| Crystal | Symmetry | Method | Calculated energy gap [eV] |
|---|---|---|---|
| PI4Cl3 | P21/m | HSE06 | 2.33 |